## Ba8La15TiO32 in No. 12
HSE results
volume of the conventional unit cell: 2239 Å³
number of atoms in the cell: 112
volume per atom: 19.99 Å³

## BeSiP2 in No. 122
HSE results
unit cell volume (Z = 4): 265.3 Å³
volume per atom: 16.58 Å³